DFT results

DFT (r2SCAN) predicts that InAuHf2 (space group P4/mmm, No. 123) has an EFG tensor eigenvalue V_zz for Hf of 12.2 ×10²¹ V/m², an EFG asymmetry parameter η at the Hf site of 0.00, a magnitude of the Hf quadrupole coupling constant of 992 MHz, a frequency of the uppermost Hf NQR line of 212 MHz, an EFG tensor eigenvalue V_zz for In of -13.9 ×10²¹ V/m² and an EFG asymmetry parameter η at the In site of 0.00.
DFT (r2SCAN) gives AuCa (space group Cmcm, No. 63) (remark: without LO-TO splitting) a highest Γ-point phonon frequency of 192 1/cm.